First-principles data

| formula | symmetry | case | method | result |
|---|---|---|---|---|
| ordered InSb₀.₂₅As₀.₇₅ | P-43m | point defect Agᵢ | the study of a defect (r2SCAN+rVV10, against HSE06's band edges) | defect formation energy (DFE) with E_F at the center of the band gap, under defect-favoring growth conditions 0.78 eV; interstitial formation energy at mid-gap (elemental reference) 0.78 eV |
| MgC₂₀N₂F₂₈ | P-1 | point defect Ge_N | the study of a defect (r2SCAN+rVV10, against HSE06's band edges) | defect formation energy (DFE) with E_F at the center of the band gap, under defect-favoring growth conditions 5.96 eV |